According to r²SCAN+rVV10, Im-3m Na(110) on R-3m PdCoO2(01-12) has a work of separation of 1.45 J/m², a shortest distance across of 2.22 Å and a contact potential of -2.20 eV.

At the r²SCAN+rVV10 level, orthorhombic ScAlN$_2$ (110) [wurtzite (10-10)]/cubic PbSe (110), fit 2 shows a work of separation of 0.999 J/m², a shortest distance across of 2.37 Å and an interface dipole of -1.24 eV.

According to r²SCAN+rVV10, monoclinic ZnV$_2$O$_6$ (10$\bar{1}$)/rhombohedral Al$_4$C$_3$ (0001) has a work of separation of 1.08 J/m², a shortest distance across of 1.88 Å and an interface dipole of 1.24 eV.

At the r²SCAN+rVV10 level, rhombohedral Ga$_2$O$_3$ (10$\bar{1}$1)/tetragonal MnF$_2$ (100) shows a work of separation of 0.76 J/m², a shortest distance across of 1.94 Å and an interface dipole of 0.53 eV.

According to r²SCAN+rVV10, Fm-3m PbSe(110) on P-43m Cu3NbS4(110) has a work of separation of 0.72 J/m², a shortest distance across of 2.30 Å and an interface dipole of -0.50 eV.

At the r²SCAN+rVV10 level, I4/mmm In(101) on Fd-3m LaNi2(111) shows a work of separation of 2.22 J/m², a shortest distance across of 2.55 Å and a contact potential of 0.725 eV.

At the r²SCAN+rVV10 level, rhombohedral MoB2-type MoB$_2$ (10$\bar{1}$4) with a Be (0001) overlayer shows a work of separation of 3.31 J/m², a work of adhesion (at most twice the metal's surface energy) of 3.31 J/m², a contact angle of 49 degrees and a spacing of 1.54 Å.

At the r²SCAN+rVV10 level, α-B$_6$O (10$\bar{1}$1)/monoclinic Li$_3$TaO$_4$ (010) shows a work of separation of 1.80 J/m², a shortest distance across of 1.44 Å and an interface dipole of 2.07 eV.

According to r²SCAN+rVV10, perovskite LaLuO$_3$ (100)/orthorhombic Sb$_2$Se$_3$ (100) has a work of separation of 0.54 J/m², a shortest distance across of 2.92 Å and an interface dipole of -0.27 eV.

According to r²SCAN+rVV10, R-3m PtCoO2(0001) on Pnma Ba3GeO(010) (remark: this method failed a lab check: work of separation) has a work of separation of 2.55 J/m².

At the r²SCAN+rVV10 level, Pm-3m SrTiO3(100) on Cmcm MgTi2O5(001) shows a work of separation of 1.12 J/m², a shortest distance across of 1.83 Å and an interface dipole of -3.09 eV.

At the r²SCAN+rVV10 level, hexagonal GaN (10$\bar{1}$0)/4H SiC (10$\bar{1}$0) shows a work of separation of 3.11 J/m², a shortest distance across of 1.66 Å and an interface dipole of -0.474 eV.

According to r²SCAN+rVV10, Sc(0001) on Ti2N(110) (anti-rutile structure) has a work of separation of 3.15 J/m², a work of adhesion (at most twice the metal's surface energy) of 3.00 J/m², a contact angle of 0 degrees and a spacing of 1.73 Å.

According to r²SCAN+rVV10, tetragonal Zr$_2$Si (101)/orthorhombic BaPd (010) has a work of separation of 1.49 J/m², a shortest distance across of 2.43 Å and a contact potential of 1.17 eV.

At the r²SCAN+rVV10 level, rhombohedral Sr$_3$P$_2$O$_8$ (0001)/orthorhombic LaGaO$_3$ (110) shows a work of separation of 1.23 J/m², a shortest distance across of 2.44 Å and an interface dipole of -1.32 eV.

According to r²SCAN+rVV10, C15 PrMg$_2$ (100)/bcc K (100), fit 3 has a work of separation of 0.689 J/m², a shortest distance across of 3.51 Å and a contact potential of 1.18 eV.

According to r²SCAN+rVV10, orthorhombic NiGe (001)/fcc Pt (100) has a work of separation of 4.06 J/m², a shortest distance across of 2.37 Å and a contact potential of -1.23 eV.

According to r²SCAN+rVV10, Pnma BaSi2O5(100) on I4/mmm La2O2Te(101) has a work of separation of 0.76 J/m², a shortest distance across of 2.44 Å and an interface dipole of -0.43 eV.

According to r²SCAN+rVV10, cubic LaH$_2$ (110)/X$_1$-La$_2$SiO$_5$ (010) (remark: this method failed a lab check: work of separation) has a work of separation of 0.844 J/m².

At the r²SCAN+rVV10 level, tetragonal Sn (110)/C15 PrMg$_2$ (111), fit 4 shows a work of separation of 2.25 J/m², a shortest distance across of 2.90 Å and a contact potential of 1.22 eV.

At the r²SCAN+rVV10 level, monoclinic NbSb$_2$ (10$\bar{1}$)/fcc Rh (111) shows a work of separation of 2.61 J/m², a shortest distance across of 2.45 Å and a contact potential of -0.47 eV.

At the r²SCAN+rVV10 level, marcasite-type NiSb$_2$ (010)/orthorhombic Sr$_3$Sn$_2$O$_7$ (001) (remark: this method failed a lab check: work of separation) shows a work of separation of 0.95 J/m².

According to r²SCAN+rVV10, bcc Na (110)/rhombohedral Bi$_4$Se$_3$ (0001) has a work of separation of 0.951 J/m², a shortest distance across of 2.79 Å and a contact potential of -2.13 eV.

According to r²SCAN+rVV10, C15 YPt$_2$ (111)/orthorhombic Ag$_3$Sn (100) has a work of separation of 2.31 J/m², a shortest distance across of 2.70 Å and a contact potential of 0.42 eV.

At the r²SCAN+rVV10 level, cubic NaF (100)/tetragonal Cu$_2$HgSiTe$_4$ (001) shows a work of separation of 0.27 J/m², a shortest distance across of 2.27 Å and an interface dipole of -1.12 eV.

At the r²SCAN+rVV10 level, C40-type TaSi$_2$ (0001) with a Pb (111) overlayer shows a work of separation of 1.76 J/m², a work of adhesion (at most twice the metal's surface energy) of 0.93 J/m², a contact angle of 0 degrees and a spacing of 2.46 Å.

According to r²SCAN+rVV10, Pbam Ru5Si3(100) on Pmn21 Cu2MgSiS4(110) (remark: this method failed a lab check: work of separation) has a work of separation of 1.52 J/m².

According to r²SCAN+rVV10, Pm-3m Ca3BiN(100) on Pbca HfO2(001) has a work of separation of 1.81 J/m², a shortest distance across of 1.98 Å and an interface dipole of -2.72 eV.

At the r²SCAN+rVV10 level, tetragonal Sn (100)/antifluorite Ir$_2$P (100), fit 2 shows a work of separation of 3.75 J/m², a shortest distance across of 2.63 Å and a contact potential of -1.02 eV.

At the r²SCAN+rVV10 level, I4/mcm Ta5Ge3(110) on P42/nmc HfO2(100) (remark: this method failed a lab check: work of separation) shows a work of separation of 2.51 J/m².

According to r²SCAN+rVV10, P4/mmm TiAl(110) on P-4m2 InGaP2(001) [zincblende (100)] (remark: this method failed a lab check: work of separation) has a work of separation of 2.24 J/m².

At the r²SCAN+rVV10 level, P4mm BaTiO3(100) on C2/c Ba2ZnO3(001) shows a work of separation of 1.74 J/m², a shortest distance across of 1.84 Å and an interface dipole of 1.51 eV.